{"compound": "Zn2TeS", "space_group": "I-42d", "method": "r2SCAN", "unit cell volume [Å³]": 379.2, "number of formula units Z": 4}
{"compound": "HfB2O5", "space_group": "P21/c", "method": "LAK", "unit cell volume [Å³]": 275.5, "number of atoms in the cell": 32, "volume per atom [Å³]": 8.610}
{"compound": "In3GaSe4", "space_group": "P3m1", "method": "rev-vdW-DF2", "unit cell volume [Å³]": 228.8, "number of atoms in the cell": 8}
{"compound": "ZrTaN3", "space_group": "Pnma", "method": "r2SCAN", "unit cell volume [Å³]": 212.4, "number of atoms in the cell": 20}
{"compound": "Sn5SiGe8", "space_group": "Cm", "method": "r2SCAN", "unit cell volume (Z = 2) [Å³]": 748.5, "volume per atom [Å³]": 26.73}
{"compound": "BaCu2GeS3Se", "space_group": "P1", "method": "PBEsol", "unit cell volume [Å³]": 177.6, "number of formula units Z": 1}
{"compound": "CsKScBiS4", "space_group": "P2/m", "method": "r2SCAN+D3(BJ)", "unit cell volume (Z = 1) [Å³]": 210.6}
{"compound": "NaLi5MnCl8", "space_group": "Immm", "method": "PBE", "unit cell volume [Å³]": 586.9, "number of atoms in the cell": 30, "volume per atom [Å³]": 19.56}
{"compound": "AlPO4", "space_group": "I-4", "method": "PBEsol", "unit cell volume [Å³]": 189.2, "number of formula units Z": 2}
{"compound": "Ni6MoSi6", "space_group": "P6/mmm", "method": "MACE-MPA-0 (machine-learned potential)", "unit cell volume [Å³]": 152.5, "number of formula units Z": 1}
{"compound": "Co2SnF6", "space_group": "C2/c", "method": "r2SCAN+U+rVV10", "unit cell volume [Å³]": 452.5, "number of formula units Z": 4}
{"compound": "SnSi2", "space_group": "Imma", "method": "GFN1-xTB (tight binding)", "unit cell volume (12 atoms) [Å³]": 296.2}
{"compound": "TaGe", "space_group": "F-43m", "method": "LAK", "unit cell volume [Å³]": 206.5, "number of formula units Z": 4, "volume per atom [Å³]": 25.81}
{"compound": "ScGaAl2N4", "space_group": "Pmm2", "method": "optB88-vdW", "unit cell volume [Å³]": 95.54, "number of atoms in the cell": 8}
{"compound": "Ca5Zn4Ga", "space_group": "P4/mmm", "method": "r2SCAN", "unit cell volume (Z = 1) [Å³]": 244.0, "volume per atom [Å³]": 24.40}
{"compound": "Cd4Se3Te", "space_group": "Pmm2", "method": "PBE", "unit cell volume (8 atoms) [Å³]": 250.7, "volume per atom [Å³]": 31.33}
{"compound": "HfSnO4", "space_group": "Cmmm", "method": "PET-OMat-S (machine-learned potential)", "unit cell volume [Å³]": 152.2, "number of formula units Z": 2, "volume per atom [Å³]": 12.69}
{"compound": "Cu2InGaTe4", "space_group": "I-4", "method": "PET-OMAD-S (machine-learned potential)", "unit cell volume [Å³]": 453.3, "number of formula units Z": 2}
{"compound": "HfSnC2", "space_group": "P-4m2", "method": "AM05", "unit cell volume [Å³]": 63.72, "number of formula units Z": 1, "volume per atom [Å³]": 15.93}
{"compound": "TlAsO3", "space_group": "R-3", "method": "rev-vdW-DF2", "unit cell volume (hexagonal axes, 30 atoms) [Å³]": 496.8, "volume per atom [Å³]": 16.56}
{"compound": "bismuthinite (Bi2S3)", "space_group": "Pnma", "method": "optB86b-vdW", "unit cell volume (20 atoms) [Å³]": 498.2, "volume per atom [Å³]": 24.91}
{"compound": "Li4AlAsO6", "space_group": "C2", "method": "r2SCAN", "unit cell volume (24 atoms) [Å³]": 195.4}
{"compound": "Nb2Mo2Fe3", "space_group": "P6/mmm", "method": "r2SCAN", "unit cell volume [Å³]": 101.0, "number of atoms in the cell": 7}
{"compound": "HfTiN2Br2", "space_group": "P2/m", "method": "rVV10", "unit cell volume [Å³]": 213.1, "number of formula units Z": 2}